| Crystal | Space group | Method | Result |
|---|---|---|---|
| TaTiSi4 | C2/m | HSE06 | unit cell volume (12 atoms) 171.5 Å³ |
| rhombohedral Ga3AlP3Sb | R3m, no. 160 | GGA-PBEsol | unit cell volume (hexagonal axes) 531.9 Å³; number of atoms in the cell 24 |
| trigonal TlPrHg2Te4 | P-3m1, no. 164 | r2SCAN+rVV10 | unit cell volume 284.9 Å³; number of atoms in the cell 8 |
| hexagonal barium iodide (BaI2) | P-62m, no. 189 | PBEsol+D3(BJ) | unit cell volume 344.8 Å³; number of atoms in the cell 9 |
| tetragonal Na2GaF5 | P4/mmm, no. 123 | r2SCAN+SOC | unit cell volume 114.3 Å³; number of atoms in the cell 8 |
| rhombohedral InGaPSb | R3m, no. 160 | GGA-PBEsol | unit cell volume (hexagonal axes) 324.7 Å³; number of formula units Z 3; volume per atom 27.06 Å³ |
| trigonal TaSi5C5Sn | P3, no. 143 | GGA-PBE | unit cell volume 149.2 Å³; number of atoms in the cell 12; volume per atom 12.43 Å³ |
| Fe3O3(OH)2 | P21/m | r2SCAN+U | unit cell volume 191.8 Å³; number of formula units Z 2; volume per atom 9.590 Å³ |
| cubic Gd6Cd8Zn15 | Fm-3m, no. 225 | PBE+U | unit cell volume 2379 Å³; number of formula units Z 4 |
| monoclinic Ba3Cu2P4 | C2/m, no. 12 | r²SCAN | unit cell volume 415.3 Å³; number of formula units Z 2 |
| CsNi2Si2 | I4/mmm | r²SCAN | unit cell volume (Z = 2) 222.4 Å³ |
| rhombohedral Ba3ZnO4 | R-3c, no. 167 | r²SCAN | unit cell volume (hexagonal axes, Z = 6) 894.7 Å³; volume per atom 18.64 Å³ |
| orthorhombic BaMg6Cu2Au2 | Amm2, no. 38 | GGA-PBEsol | unit cell volume 454.7 Å³; number of formula units Z 2; volume per atom 20.67 Å³ |
| orthorhombic W2Ru3Ir3 | Amm2, no. 38 | HSE06 | unit cell volume (Z = 2) 224.0 Å³ |
| orthorhombic HfW2TiO8 | Cmmm, no. 65 | r²SCAN | unit cell volume (24 atoms) 272.5 Å³ |
| NaCuNi3O8 | R-3m | HSE06 | unit cell volume (hexagonal axes) 464.5 Å³; number of atoms in the cell 39 |
| CrFe4SiB2 | I4/mcm | r²SCAN | unit cell volume 315.8 Å³; number of formula units Z 4 |
| Y2VO5 | P212121 | r2SCAN+U | unit cell volume 407.7 Å³; number of atoms in the cell 32; volume per atom 12.74 Å³ |
| orthorhombic MgHg2Zn2Te5 | Imm2, no. 44 | AM05 | unit cell volume 650.5 Å³; number of atoms in the cell 20 |
| tetragonal InGaAsSb | P4/mmm, no. 123 | HSE06 | unit cell volume (4 atoms) 93.90 Å³ |
| trigonal RbK3(TeO3)2 | P321, no. 150 | r²SCAN | unit cell volume 254.5 Å³; number of formula units Z 1 |
| Li7Cu2Au2Si4 | P-42m | r²SCAN | unit cell volume (15 atoms) 201.8 Å³ |
| cubic Tl6SnBr8 | Fm-3m, no. 225 | r2SCAN+rVV10 | unit cell volume 2279 Å³; number of formula units Z 4; volume per atom 37.99 Å³ |
| tetragonal SnGeSi4 | I-4m2, no. 119 | LDA | unit cell volume 262.3 Å³; number of atoms in the cell 12 |